DFT results

Q: What does r2SCAN give for Al4 Ge2 Ni1 Y1 (R-3m, #166)?
A: The cell volume V (hexagonal axes, Z = 3) is 442.7 Å³.